First-principles data

Crystal; Space group; Method; Result
orthorhombic palladium diselenide; Pnnm; r²SCAN; "unscreened plasma energy of free electrons 4.50 eV; least unscreened plasma energy over polarisations 4.13 eV; lowest plasmon 19.08 eV; plasmonic quality −ε1/ε2 at 633 nm 0.14; sunlight absorbed by an opaque piece 46 %; daylight through a 10 nm film 37 %"
hexagonal Ni6LaSi4; P-6m2; r²SCAN; "unscreened plasma energy of free electrons 3.58 eV; least unscreened plasma energy over polarisations 3.10 eV; lowest plasmon 16.19 eV; sunlight absorbed by an opaque piece 45 %; daylight through a 10 nm film 29 %; width of hyperbolic range 0.00 eV"
orthorhombic W5V6Nb; Immm; r²SCAN; "unscreened plasma energy of free electrons 6.86 eV; least unscreened plasma energy over polarisations 6.52 eV; lowest plasmon 11.68 eV; sunlight absorbed by an opaque piece 35 %; daylight through a 10 nm film 17 %; width of hyperbolic range 0.00 eV"
monoclinic TaZr2; C2/m; r²SCAN; "unscreened plasma energy of free electrons 3.67 eV; least unscreened plasma energy over polarisations 2.89 eV; lowest plasmon 17.96 eV; plasmonic quality −ε1/ε2 at 633 nm 0.23; sunlight absorbed by an opaque piece 36 %; daylight through a 10 nm film 23 %"
monoclinic Zn2Ag3Ba2; C2/m; r²SCAN; "unscreened plasma energy of free electrons 3.39 eV; least unscreened plasma energy over polarisations 2.99 eV; lowest plasmon 7.38 eV; plasmonic quality −ε1/ε2 at 633 nm 0.55; sunlight absorbed by an opaque piece 36 %; daylight through a 10 nm film 34 %"
Zn17In2; R-3m; r²SCAN; "unscreened plasma energy of free electrons 7.06 eV; least unscreened plasma energy over polarisations 6.53 eV; lowest plasmon 11.63 eV; plasmonic quality −ε1/ε2 at 633 nm 1.6; sunlight absorbed by an opaque piece 13 %; daylight through a 10 nm film 11 %"
tetragonal Ir2TaScLa; I-4m2; r²SCAN; "unscreened plasma energy of free electrons 3.00 eV; least unscreened plasma energy over polarisations 2.52 eV; lowest plasmon 12.62 eV; plasmonic quality −ε1/ε2 at 633 nm 0.05; sunlight absorbed by an opaque piece 46 %; daylight through a 10 nm film 28 %"
cubic InAuPdMn; F-43m; r²SCAN; "unscreened plasma energy of free electrons 7.33 eV; lowest plasmon 11.28 eV; plasmonic quality −ε1/ε2 at 633 nm 2.2; sunlight absorbed by an opaque piece 29 %; daylight through a 10 nm film 60 %; mean interband ε2 from 800 to 2500 nm 18"
Hf2Pd2Sn; P4/mbm; r²SCAN; "unscreened plasma energy of free electrons 3.88 eV; least unscreened plasma energy over polarisations 2.68 eV; lowest plasmon 9.16 eV; sunlight absorbed by an opaque piece 42 %; daylight through a 10 nm film 18 %; width of hyperbolic range 0.10 eV"
Ca2Pt4Ga3Sn; P-4m2; r²SCAN; "unscreened plasma energy of free electrons 3.90 eV; least unscreened plasma energy over polarisations 2.81 eV; lowest plasmon 13.31 eV; plasmonic quality −ε1/ε2 at 633 nm 0.71; sunlight absorbed by an opaque piece 34 %; daylight through a 10 nm film 31 %"
orthorhombic Mo6Ta5Ti; Immm; r²SCAN; "unscreened plasma energy of free electrons 7.04 eV; least unscreened plasma energy over polarisations 6.74 eV; lowest plasmon 11.22 eV; plasmonic quality −ε1/ε2 at 633 nm 0.14; sunlight absorbed by an opaque piece 33 %; daylight through a 10 nm film 26 %"
cubic PtRhYCa; F-43m; r²SCAN; "unscreened plasma energy of free electrons 3.86 eV; lowest plasmon 10.86 eV; plasmonic quality −ε1/ε2 at 633 nm 0.78; sunlight absorbed by an opaque piece 33 %; daylight through a 10 nm film 40 %; mean interband ε2 from 800 to 2500 nm 44"
rhombohedral AlGa3Pd4; R3; r²SCAN; "unscreened plasma energy of free electrons 4.48 eV; least unscreened plasma energy over polarisations 4.37 eV; lowest plasmon 13.82 eV; sunlight absorbed by an opaque piece 42 %; daylight through a 10 nm film 19 %; width of hyperbolic range 0.00 eV"
cubic Zn4MgY; F-43m; r²SCAN; "unscreened plasma energy of free electrons 5.21 eV; lowest plasmon 11.84 eV; plasmonic quality −ε1/ε2 at 633 nm 0.75; sunlight absorbed by an opaque piece 28 %; daylight through a 10 nm film 16 %; mean interband ε2 from 800 to 2500 nm 47"
trigonal ZnNi10P3; P-3m1; r²SCAN; "unscreened plasma energy of free electrons 1.53 eV; lowest plasmon 20.09 eV; plasmonic quality −ε1/ε2 at 633 nm 0.21; sunlight absorbed by an opaque piece 41 %; daylight through a 10 nm film 28 %; width of hyperbolic range 0.00 eV"
orthorhombic molybdenum borocarbide; Cmcm; r²SCAN; "unscreened plasma energy of free electrons 4.87 eV; least unscreened plasma energy over polarisations 3.17 eV; sunlight absorbed by an opaque piece 38 %; daylight through a 10 nm film 12 %; width of hyperbolic range 0.00 eV; mean interband ε2 from 800 to 2500 nm 37"